DFT results

r2SCAN + SOC predicts that holes in LaIrO3 (Pnma) (remark: The undoped crystal's own electrons and holes change the coefficient by 10 μV/K or more up to 10¹⁹ per cm³ at 900 K, and the second set's often at heavier doping and lower temperature too. Those values hang on the gap, and on giving electrons and holes the same relaxation time. r2SCAN usually makes a gap too narrow. HSE06 gives these bands a gap of 2.16 eV) has a Seebeck coefficient S at T = 300 K and doping concentration 1e+18 cm⁻³ of 612 μV/K, a Seebeck coefficient S at T = 300 K and doping concentration 1e+19 cm⁻³ of 415 μV/K, a Seebeck coefficient S at T = 300 K and doping concentration 1e+20 cm⁻³ of 226 μV/K and a Seebeck coefficient S at T = 300 K and doping concentration 1e+21 cm⁻³ of 84 μV/K.